With PBEsol+DMFT at 600 K with a fixed double counting, we obtain for orthorhombic CoHfPd₁₁ScTi₂ [Amm2] (double counting: fixed, bands: pbesol, kelvin: 600) a relative DMFT spectral weight of the magnetic ions at the poorer gap edge (taken as 0 for no gap or a gap set by a wide band) of 0.00 %.
With PBEsol+DMFT at 600 K, we obtain for rhombohedral Mn₃O₇Zn [R3̄] a relative DMFT spectral weight of the magnetic ions at the poorer gap edge (taken as 0 for no gap or a gap set by a wide band) of 44 % and a DMFT lasting moment m averaged over the Mn sites of 2.93 μ_B.
Calculations on Zr2CoRh5 [P4/mmm] (double counting: fixed, bands: r2scan, kelvin: 600) with r2SCAN+DMFT at 600 K with a fixed double counting yield a relative DMFT spectral weight of the magnetic ions at the poorer gap edge (taken as 0 for no gap or a gap set by a wide band) of 0.00 %.
With r2SCAN+DMFT at 600 K with a fixed double counting, we obtain for Ca3LaNi2Co2N4 [P-4] (double counting: fixed, bands: r2scan, kelvin: 600) a relative DMFT spectral weight of the magnetic ions at the poorer gap edge (taken as 0 for no gap or a gap set by a wide band) of 0.00 %.